DFT results

LaPS (Pnma, no. 62) was studied in DFT (r2SCAN), where its volume of the unit cell (Z = 8) equals 560.6 Å³ and its volume per atom equals 23.36 Å³.